First-principles data

Formula; Space group; Theory; Result
Sn2Sb12P7; P-3; DFT (PBEsol); "unit cell volume 509.9 Å³; number of atoms in the cell 21; volume per atom 24.28 Å³"
Ni2In-type MnPtGa; -; LAK; unit cell volume (Z = 2) 94.86 Å³